Computed values

At the r²SCAN+U level, Mn3Fe2O8 (#12) shows a Vzz at the Fe nucleus of 15.7 ×10²¹ V/m² and an electric field gradient asymmetry η at the iron nucleus of 0.07.
According to r²SCAN+rVV10, C4H10I3NZr (#2) has a Vzz at the N nucleus of 5.72 ×10²¹ V/m², an electric field gradient asymmetry η at the nitrogen nucleus of 0.52, a magnitude of CQ(N) of 2.83 MHz, a N NQR frequency ν_NQR (highest line) of 2.49 MHz, a Vzz at the Zr nucleus of -10.5 ×10²¹ V/m² and an electric field gradient asymmetry η at the zirconium nucleus of 0.69.
According to r2SCAN, Pd6GaAs (#123) has a Vzz at the Ga nucleus of 0.20 ×10²¹ V/m², an electric field gradient asymmetry η at the gallium nucleus of 0.00, a magnitude of CQ(Ga) of 0.832 MHz, a Ga NQR frequency ν_NQR (highest line) of 0.416 MHz, a Vzz at the As nucleus of 0.57 ×10²¹ V/m² and an electric field gradient asymmetry η at the arsenic nucleus of 0.00.
At the r2SCAN level, Ga2(TeO3)3·3H2O (#161) shows a Vzz at the Te nucleus of -45.7 ×10²¹ V/m² and an electric field gradient asymmetry η at the tellurium nucleus of 0.17.
According to r2SCAN, NiIrCu2 (#99) has a Vzz at the Ni nucleus of -0.23 ×10²¹ V/m² and an electric field gradient asymmetry η at the nickel nucleus of 0.00.
At the r²SCAN+rVV10 level, FrYZnSe3 (Cmcm) shows a Vzz at the Fr nucleus of 14.9 ×10²¹ V/m², an electric field gradient asymmetry η at the francium nucleus of 0.52, a Vzz at the Y nucleus of 3.00 ×10²¹ V/m², an electric field gradient asymmetry η at the yttrium nucleus of 0.24, a Vzz at the Zn nucleus of -3.84 ×10²¹ V/m² and an electric field gradient asymmetry η at the zinc nucleus of 0.17.
According to r²SCAN+rVV10, FrGdGeS4 (#19) has a Vzz at the Fr nucleus of 16.4 ×10²¹ V/m², an electric field gradient asymmetry η at the francium nucleus of 0.26, a Vzz at the Gd nucleus of -7.66 ×10²¹ V/m², an electric field gradient asymmetry η at the gadolinium nucleus of 0.62, a magnitude of CQ(Gd) of 235 MHz and a Gd NQR frequency ν_NQR (highest line) of 125 MHz.
According to r²SCAN+U, CoSbF5 (#15) has a Vzz at the Co nucleus of 8.13 ×10²¹ V/m², an electric field gradient asymmetry η at the cobalt nucleus of 0.79, a magnitude of CQ(Co) of 82.5 MHz, a Co NQR frequency ν_NQR (highest line) of 16.5 MHz, a Vzz at the Sb nucleus of -31.4 ×10²¹ V/m² and an electric field gradient asymmetry η at the antimony nucleus of 0.38.
According to r2SCAN, Ag2Zn2Ga (#15) has a Vzz at the Ag nucleus of -0.92 ×10²¹ V/m², an electric field gradient asymmetry η at the silver nucleus of 0.48, a Vzz at the Zn nucleus of 1.37 ×10²¹ V/m², an electric field gradient asymmetry η at the zinc nucleus of 0.95, a magnitude of CQ(Zn) of 4.04 MHz and a Zn NQR frequency ν_NQR (highest line) of 1.08 MHz.
At the r2SCAN level, Sc2HfRh (#63) shows a Vzz at the Sc nucleus of -2.27 ×10²¹ V/m², an electric field gradient asymmetry η at the scandium nucleus of 0.23, a magnitude of CQ(Sc) of 12.1 MHz, a Sc NQR frequency ν_NQR (highest line) of 2.58 MHz, a Vzz at the Hf nucleus of -18.5 ×10²¹ V/m² and an electric field gradient asymmetry η at the hafnium nucleus of 0.83.
At the r2SCAN level, Sr4InP (#123) shows a Vzz at the Sr nucleus of -2.33 ×10²¹ V/m², a magnitude of CQ(Sr) of 17.2 MHz, a Sr NQR frequency ν_NQR (highest line) of 2.86 MHz and an electric field gradient asymmetry η at the indium nucleus of 0.00.
According to r²SCAN+rVV10, KC6OF5·2H2O (#15) has a Vzz at the K nucleus of -1.77 ×10²¹ V/m², an electric field gradient asymmetry η at the potassium nucleus of 0.77, a magnitude of CQ(K) of 2.58 MHz and a K NQR frequency ν_NQR (highest line) of 1.41 MHz.
According to r²SCAN+rVV10, C12H10Br2O6 (P21/c) has a Vzz at the Br nucleus of 77.5 ×10²¹ V/m², an electric field gradient asymmetry η at the bromine nucleus of 0.19, a magnitude of CQ(Br) of 578 MHz and a Br NQR frequency ν_NQR (highest line) of 291 MHz.
At the r2SCAN level, Pd3PtCu (#11) shows a Vzz at the Cu nucleus of 0.36 ×10²¹ V/m², an electric field gradient asymmetry η at the copper nucleus of 0.68, a magnitude of CQ(Cu) of 1.91 MHz and a Cu NQR frequency ν_NQR (highest line) of 1.02 MHz.
According to r²SCAN+rVV10, GaSnSe (R-3m) has a Vzz at the Ga nucleus of -4.80 ×10²¹ V/m², an electric field gradient asymmetry η at the gallium nucleus of 0.00, a magnitude of CQ(Ga) of 19.9 MHz, a Ga NQR frequency ν_NQR (highest line) of 9.93 MHz, a Vzz at the Se nucleus of -23.9 ×10²¹ V/m² and an electric field gradient asymmetry η at the selenium nucleus of 0.00.
At the r2SCAN level, TlPaNpO6 (Imma) shows a Vzz at the Tl nucleus of -19.6 ×10²¹ V/m² and an electric field gradient asymmetry η at the thallium nucleus of 0.23.